crystal & symmetry & system & theory & remark & substitutional energy [eV] \\
\hline
CuO$_2$Sr & Cmcm & molybdenum substitutional on copper (Mo$_{\mathrm{Cu}}$), 1 in every 8 substituted & BLYP & doubtful: it includes the strain energy of another functional's geometry & -1.3 \\
Ba$_3$Ga$_2$Ge$_2$ & Immm & tin substitutional on gallium (Sn$_{\mathrm{Ga}}$), 1 in every 10 substituted & r²SCAN & - & 0.0 \\
Ca$_9$O$_2$Sn$_3$ & P$\bar{3}$m1 & gallium substitutional on tin (Ga$_{\mathrm{Sn}}$) (site 2 of 2), 1 in every 6 substituted & r²SCAN & - & 1.5 \\
CdMgO$_3$Zn & C2/m & silver substitutional on magnesium (Ag$_{\mathrm{Mg}}$), 1 in every 6 substituted & vdW-DF-C09 & doubtful: it includes the strain energy of another functional's geometry & 6.0 \\
Ba$_4$Sb$_3$ & I$\bar{4}$3d & cesium substitutional on barium (Cs$_{\mathrm{Ba}}$), 1 in every 16 substituted & LAK & doubtful: it includes the strain energy of another functional's geometry & 2.0 \\
RuRhCo & P3m1 & Zn substituting for Rh, 1 in 9 & GGA-PBEsol & - & 0.0 \\
MoSe$_2$Te$_2$W & P$\bar{3}$m1 & arsenic substitutional on tellurium (As$_{\mathrm{Te}}$) (site 2 of 2), 1 in every 16 substituted & rVV10 & - & 0.5 \\
L12 Pd$_3$Sn & Pm$\bar{3}$m & rhodium substitutional on tin (Rh$_{\mathrm{Sn}}$), 1 in every 8 substituted & SCAN+rVV10 & doubtful: it includes the strain energy of another functional's geometry & 2.9 \\
dichlorodioxomolybdenum(VI) & - & hydrogen substitutional on oxygen (H$_{\mathrm{O}}$) (site 2 of 2) in a sheet, 1 in every 8 substituted & r2SCAN+rVV10 & doubtful: it includes the strain energy of another functional's geometry & 3.5 \\
N$_2$PSnTi$_4$ & P$\bar{6}$m2 & niobium substitutional on titanium (Nb$_{\mathrm{Ti}}$) (site 2 of 2), 1 in every 16 substituted & vdW-DF3-opt1 & - & 1.1 \\
In5GaP2Sb4 & Pmm2 & Sn substituting for In (site 4 of 5), 1 in 10 & r²SCAN & doubtful & 0.9 \\
scrutinyite-type tin(IV) oxide & - & palladium substitutional on tin (Pd$_{\mathrm{Sn}}$), 1 in every 8 substituted & r2SCAN+D3(BJ)-ATM & - & 4.7 \\
Al$_3$N$_8$Sc$_5$ & P2/m & phosphorus substitutional on nitrogen (P$_{\mathrm{N}}$) (site 2 of 4), 1 in every 16 substituted & HSE & doubtful: it includes the strain energy of another functional's geometry & 4.6 \\
Th3Sb4 & I-43d & Te substituting for Sb, 1 in 16 & GGA-PBEsol & doubtful & -0.5 \\
RbGaSbH & P3m1 & Te substituting for Sb, 1 in 9 & GGA-PBEsol & doubtful & -0.1 \\